First-principles data

When the (010) surface of La5RuTe2 [Pbam] (ending in La over Te) is calculated with r2SCAN+rVV10, the tensile surface stress averaged over directions is 0.1 N/m.
When sodium on the calcium site complexed with oxygen on the fluorine site in calcium fluoride [Fm-3m] is calculated with HSE06 (remark: the host may rearrange around Na_Ca–O_F(0)), the net spin moment (charge 0) is 0 μB.
We ran r2SCAN+U on Li8 Np1 O6 [R-3] and found that its energy above hull is 11 meV/atom and its density is 4.45 g/cm³.
We ran r2SCAN on Ni8PtSi4B2 [I-42m] and found that its plasma frequency is 2.81 eV, its rms Fermi velocity is 3.06 ×10⁵ m/s, its resistivity times mean free path is 20.7 ×10⁻¹⁶ Ω m², its lowest plasma frequency is 1.78 eV, its highest plasma frequency is 4.16 eV and its resistivity times mean free path along best axis is 9.70 ×10⁻¹⁶ Ω m².
We ran r2SCAN+SOC on Ba2BiInO6 [Fm-3m] and found that its valence spin splitting is 0.00 meV, its valence spin splitting coefficient α is 0.00 eV Å, its conduction spin splitting is 0.00 meV and its conduction spin splitting coefficient α is 0.00 eV Å.
We ran r2SCAN+rVV10 on Bi1 La4 Sb1 Te2 [P2/m] and found that its colour CIELAB (L*) is 63, its colour CIELAB (a*) is -1, its colour CIELAB (b*) is -3 and its colour CIELAB (C*) is 4.
When Tl5Ce2F12 [C2/m] is calculated with r2SCAN+U, the formation energy is -2.99 eV per atom.
We ran PBEsol on Si3GeSn2 [I-4m2] (remark: without LO-TO splitting) and found that its highest zone-center phonon is 367 cm⁻¹.